When Ac(SeO$_{4}$)Cl in C2/m, No. 12 is calculated with r2SCAN meta-GGA, the modulus of the chlorine nuclear quadrupole coupling e²Qq/h is 5.52 MHz and the position of the highest-frequency peak in the chlorine NQR spectrum is 2.78 MHz.